Simulation summary

formula	symmetry	case	functional	remark	result
Fe$_5$Ga$_3$Ge$_2$	Cmcm, orthorhombic	-	PBEsol+DMFT at 600 K with a fixed double counting	-	percentage of magnetic-ion-derived states at the poorer edge of the DMFT gap E$_g$, reported as 0 if E$_g$ is zero or set by a wide band 0.00 %; mean persistent Fe moment (DMFT) 1.27 μ_B
TiNi$_6$Al$_3$	P2$_1$/m, monoclinic	-	r2SCAN	-	formation energy from the elements -0.53 eV/atom
La$_3$RhPd$_2$	Cmmm, orthorhombic	-	r2SCAN	-	D(E$_F$) 0.56 per eV per atom
Y$_8$CuGa$_2$	C2/m, monoclinic	-	r2SCAN	-	principal EFG component V$_{zz}$ at the Cu site 0.77 ×10²¹ V/m²; EFG asymmetry parameter η at the Cu site 0.69; magnitude of e²qQ/h at the Cu site 4.11 MHz; maximum copper nuclear quadrupole resonance (NQR) frequency 2.21 MHz; principal EFG component V$_{zz}$ at the Ga site 3.13 ×10²¹ V/m²; EFG asymmetry parameter η at the Ga site 0.33
RbTl$_2$CuBr$_5$	I4cm, tetragonal	-	r2SCAN+U+rVV10	-	absolute value of the spin moment μ$_S$ at the Cu site (SOC included) 0.31 μ_B
K$_2$ZnMnCl$_6$	R$\bar{3}$, rhombohedral	-	r2SCAN+U	-	net spin moment 0.00 μB per atom
CdGaAlSSe$_3$	P1, triclinic	-	r2SCAN	-	formation energy from the elements -0.90 eV/atom
La2TiVS6	P21/c	-	r2SCAN	-	average Bader volume of La 20.2 Å³; average Bader volume of Ti 9.0 Å³; average Bader volume of V 10.7 Å³; average Bader volume of S 25.2 Å³
NiSi2	Fm-3m	dilute Mo solute	r2SCAN	it replaces Ni	ΔH$_{soln}$ (at solute saturation) 1.85 eV; change in volume on solute incorporation 8.3 Å³ per solute atom
Pt2Pd2Cd	Immm	-	HSE12	-	density of electronic states g(E) within roughly 0.2 eV on either side of the Fermi level 0.407 states/eV per atom
SrRu2O6	P-31m	-	PBEsol	-	volume per atom 13.4 Å3/atom
LaPd2GaGe	P4/nmm	-	r2SCAN	-	Fermi-level DOS projected onto Ge 4p orbitals (per eV per Ge atom) 0.69
Ag$_2$HgSiTe$_4$	I$\bar{4}$2m, tetragonal	-	r2SCAN+rVV10	-	DOS at E$_F$ with SOC 0.003 per eV per atom
MgCrRu2	Fm-3m	-	r2SCAN	the magnetic order is undecided	largest local moment 0.13 μ_B; spontaneous magnetization 0.01 T; magnitude of the spin polarisation P at the Fermi energy 21 %; magnetic energy difference ΔE = E$_{other}$ − E$_{FM}$ (lowest-energy other order) 0.0 meV per magnetic atom
Fr$_2$RbCoF$_6$	Immm, orthorhombic	-	r2SCAN+U shifted to the HSE06 gap	-	RI at 589 nm (along a) 1.59; refractive index along the b axis at 589 nm 1.59; n (E ∥ c, λ = 589 nm) 1.57
AlB2-type terbium diboride	-	-	r2SCAN	-	interband ε$_2$ at 3 eV 6.6; interband ε$_2$ at 5 eV 8.4
Y6C2O2N	C2/m	-	r2SCAN	-	formation energy from the elements -1.78 eV/atom
Sr$_2$GeN$_2$F$_2$	P$\bar{3}$m1, trigonal	-	r2SCAN+D3(BJ)	-	volume per atom 18.5 Å3/atom
GaAlSb2	P-4m2	Sb 3d5/2 core level	HSE06	-	core-level binding energy referenced to the VBM 524.77 eV
Ni$_2$Cu$_2$Zn$_3$	Cmmm, orthorhombic	-	r2SCAN	-	unscreened free-electron (Drude) plasma energy 6.43 eV; smallest principal value of unscreened ħω_p 5.46 eV; position of the lowest plasmon resonance 12.66 eV; negative of the ratio of the real to the imaginary part of the permittivity at 633 nm 0.59; solar absorptance at zero transmittance 33 %; visible transmittance T$_{vis}$ at a film thickness of 10 nm 30 %
InGeTe	R$\bar{3}$m, rhombohedral	V$_{Te}^{0}$	r2SCAN+rVV10	-	change in total cell magnetization due to one vacancy 0.00 μ_B
alpha-magnesium silver antimonide	-	Bi$_{Sb}$, substituted fraction x = 1/8	PET-OMAD-S (machine-learned potential)	-	energy of substitution 0.32 eV
Rb2U3OsO12	C2/m	-	r2SCAN	-	n-type DOS effective mass 11 m0; effective density of states for electrons at T = 300 K 9.6e+20 cm^-3; splitting between the lowest CB and the next like-spin CB 0.00 eV; valence band DOS mass 20 m0; effective density of states in the valence band at 300 K 2.3e+21 cm^-3; splitting between the top valence band and the next same-spin band 0.56 eV
KNaNdNbO$_5$	P4/nmm, tetragonal	-	r2SCAN	4f levels left out	ΔE$_{hull}$ 0.0 meV atom⁻¹; mass density 4.64 g/cc